Crystal; Symmetry; Functional; Result
tetragonal Na3AmF8; I4/mmm, #139; r2SCAN; "first-neighbor distance r(Am–F) 2.17 Å; first-neighbor distance r(Na–F) 2.38 Å"
tetragonal KGdCu2F8; I422, #97; r2SCAN; "first-neighbor distance r(Cu–F) 1.89 Å; first-neighbor distance r(Gd–F) 2.32 Å; first-neighbor distance r(K–F) 2.62 Å"
NaLuO2; R-3m; r2SCAN; "first-neighbor distance r(Lu–O) 2.24 Å; first-neighbor distance r(Na–O) 2.48 Å"
Sr2Rh3PdBi4; P-4m2; r²SCAN+rVV10; "first-neighbor distance r(Rh–Bi) 2.65 Å; first-neighbor distance r(Pd–Bi) 2.73 Å; first-neighbor distance r(Sr–Rh) 3.51 Å"
YZnSi; P-6m2; r2SCAN; "first-neighbor distance r(Zn–Si) 2.36 Å; first-neighbor distance r(Y–Si) 3.11 Å"
monoclinic Li2Cu2PoO6; C2/m, #12; r2SCAN; "first-neighbor distance r(Cu–O) 1.94 Å; first-neighbor distance r(Li–O) 2.00 Å; first-neighbor distance r(Po–O) 2.05 Å"
YRhSb; P-62m; r2SCAN; "first-neighbor distance r(Rh–Sb) 2.76 Å; first-neighbor distance r(Y–Rh) 2.96 Å"
monoclinic Ag(O2)F2; C2/m, #12; r²SCAN+rVV10; "shortest O–O distance 1.21 Å; first-neighbor distance r(Ag–F) 2.11 Å"
CuFeSe2; P-42m; r2SCAN; "first-neighbor distance r(Fe–Se) 2.40 Å; first-neighbor distance r(Cu–Se) 2.43 Å"
tetragonal WNi12Zn3; P4/mmm, #123; r2SCAN; "first-neighbor distance r(Ni–Zn) 2.48 Å; shortest Ni–Ni distance 2.50 Å; first-neighbor distance r(W–Ni) 2.51 Å"
tetragonal Sr5Au2Zn; I4/mcm, #140; r2SCAN; "shortest Au–Au distance 3.03 Å; first-neighbor distance r(Sr–Au) 3.27 Å; first-neighbor distance r(Sr–Zn) 3.57 Å"
monoclinic Rb2Y4Cu4S9; C2/m, #12; r2SCAN; "first-neighbor distance r(Cu–S) 2.33 Å; first-neighbor distance r(Y–S) 2.68 Å; first-neighbor distance r(Rb–S) 3.22 Å"
orthorhombic RaNpO3; Imma, #74; r²SCAN+U; "first-neighbor distance r(Np–O) 2.25 Å; first-neighbor distance r(Ra–O) 2.82 Å"
ScV5Si5; C2/m; r2SCAN; "first-neighbor distance r(V–Si) 2.36 Å; shortest Si–Si distance 2.38 Å; first-neighbor distance r(Sc–Si) 2.64 Å"
tetragonal UPdAs2; P4/nmm, #129; r2SCAN; "first-neighbor distance r(Pd–As) 2.66 Å; shortest As–As distance 2.83 Å; first-neighbor distance r(U–As) 2.94 Å"
TaNb4C5; Immm; r2SCAN; "first-neighbor distance r(Ta–C) 2.22 Å; first-neighbor distance r(Nb–C) 2.24 Å"